DFT results

The point defect V_Se^0 in monoclinic La4SiAs2Se (P2/m, No. 10) (at the Se-rich extreme) was studied in r2SCAN+rVV10, where its formation energy before relaxation equals 5.30 eV.
Within r2SCAN+SOC, electrons in the conduction band of monoclinic HfZrTiPd4As4 (Pm, No. 6) (remark: The undoped crystal's own electrons and holes change the coefficient by 10 μV/K or more up to 10²⁰ per cm³ at 300 K, up to 10²¹ at 600 K and up to 10²¹ at 900 K, and the second set's often at heavier doping and lower temperature too. Those values, of which some even have their sign reversed, hang on the overlap, and on giving electrons and holes the same relaxation time. r2SCAN can close a real gap. HSE06 gives these bands no gap) is found to have a Seebeck coefficient at 300 K and a carrier concentration of 1e+18 cm⁻³ of 5 μV K⁻¹, a Seebeck coefficient at 300 K and a carrier concentration of 1e+19 cm⁻³ of 4 μV K⁻¹, a Seebeck coefficient at 300 K and a carrier concentration of 1e+20 cm⁻³ of -5 μV K⁻¹ and a Seebeck coefficient at 300 K and a carrier concentration of 1e+21 cm⁻³ of -41 μV K⁻¹.
Within r2SCAN with HSE06 band edges, the point defect Ru_i in tetragonal lead(II) titanate (P4mm, No. 99) (optimal growth conditions for forming the defect) (remark: further charges may be stable) is found to have an energy of formation for net charge +4 with the electron chemical potential at the VBM of -1.43 eV, an energy of formation for net charge +3 with the electron chemical potential at the VBM of -0.71 eV, an energy of formation for net charge +2 with the electron chemical potential at the VBM of 0.21 eV, an energy of formation for net charge +1 with the electron chemical potential at the VBM of 1.49 eV and an energy of formation for net charge 0 with the electron chemical potential at the VBM of 3.04 eV.
Within r2SCAN+rVV10, monoclinic K2NdSmS4 (P2/m, No. 10) is found to have an effective mass of electrons at an angle of 5° to the crystallographic a axis of 0.52 m_e, an electron effective mass along b of 0.53 m_e and an effective electron mass at 5° to the ab-plane normal of 0.75 m_e.
tetragonal Sr2CrTaO6 (I4/m, No. 87) was studied in r2SCAN+U, where its slope of E_g versus pressure equals -16.9 meV/GPa, its calculated band-gap deformation potential dE_g/d ln V equals 3.03 eV, its fractional change in magnetic moment per fractional change in volume equals 0.19 and its K equals 180 GPa.
hexagonal NaAgS (P63/mmc, No. 194) was studied in PET-OMAD-S (machine-learned potential), where its frequency of the lowest Γ-point optical mode (negative values denote imaginary frequencies) equals 51.56 cm-1.
orthorhombic hafnium titanate (P212121, No. 19) was studied in r2SCAN, where its volume equals 12 A^3/atom.
Within r2SCAN+SOC, a (100)-oriented orthorhombic In4GeS3 surface (Pmmn, No. 59) (13.9 Å thick layer) (remark: doubtful: it includes the strain energy of another functional's geometry) is found to have a surface energy per unit area of 0.3 J/m2.
tetragonal CuInGa (P42/mmc, No. 131) was studied in r2SCAN, where its plasma frequency equals 8.40 eV, its square root of the mean-square Fermi velocity equals 12.7 ×10⁵ m/s, its ρ_0λ product equals 9.18 ×10⁻¹⁶ Ω m², its plasma frequency along the direction where it is lowest equals 8.36 eV, its maximum plasma energy ħω_p equals 8.42 eV and its electrical resistivity times electron mean free path (ρ·λ) for transport along the best axis equals 9.10 ×10⁻¹⁶ Ω m².
Within r2SCAN, rhombohedral Y3ScIr8 (R3m, No. 160) is found to have an ε_2 at 0.5 eV excluding the intraband (Drude) term of 79, an ε_2 at 0.75 eV excluding the intraband (Drude) term of 75, an ε_2 at 1 eV excluding the intraband (Drude) term of 65, an ε_2 at 1.25 eV excluding the intraband (Drude) term of 49, an ε_2 at 1.5 eV excluding the intraband (Drude) term of 40 and an ε_2 at 2 eV excluding the intraband (Drude) term of 45.
Within r2SCAN, monoclinic Rh4SiAs3 (Pm, No. 6) is found to have an ε′(633 nm) of 14 and an imaginary part of the dielectric function at 633 nm of 21.
tetragonal Rh2FeSi (I4/mmm, No. 139) was studied in r2SCAN, where its plasma frequency equals 5.39 eV, its square root of the mean-square Fermi velocity equals 7.36 ×10⁵ m/s, its ρ_0λ product equals 14.0 ×10⁻¹⁶ Ω m², its plasma frequency along the direction where it is lowest equals 4.46 eV, its maximum plasma energy ħω_p equals 6.87 eV and its electrical resistivity times electron mean free path (ρ·λ) for transport along the best axis equals 8.72 ×10⁻¹⁶ Ω m².
orthorhombic HfIr6Al5 (Immm, No. 71) was studied in r2SCAN, where its average Bader volume of Hf equals 10.9 Å³, its average Bader volume of Ir equals 22.8 Å³ and its average Bader volume of Al equals 4.5 Å³.
Within r2SCAN, orthorhombic CaLaMg10 (Pmmm, No. 47) is found to have a formation energy from the elements of -0.1 eV per atom.
monoclinic V2MoSe6 (C2/m, No. 12) was studied in r2SCAN+rVV10, where its average Bader volume of V equals 9.4 Å³, its average Bader volume of Mo equals 14.0 Å³ and its average Bader volume of Se equals 25.4 Å³.
The point defect O_F in tetragonal Sr2TiO3F2 (P4/nmm, No. 129) (Wyckoff position 2c at (0.25, 0.25, 0.56)) was studied in r2SCAN with HSE06 band edges (remark: further charges may be stable), where its ZPL (e⁻ capture at q = 0) equals 3.03 eV, its Franck–Condon relaxation energy on electron trapping by the 0 charge state equals 1.06 eV, its average phonon energy ⟨ħω⟩ for electron trapping at a defect of charge 0 equals 49 meV, its lower bound on the Huang–Rhys factor S for electron capture in charge state 0 equals 21.6, its classical electron capture barrier ΔE_b (initial charge 0) equals 0.91 eV and its free-to-bound emission peak (radiative electron capture, initial q = 0) equals 1.97 eV.